First-principles data

When Tl₂CuCdScTe₄ in P3m1 is calculated with HSE, the calculated smallest direct gap is 1.51 eV.

We ran r2SCAN with HSE06 band edges on Lu on SiGe(001) and found that its n-SBH is 0.221 eV and its p-SBH is 0.813 eV.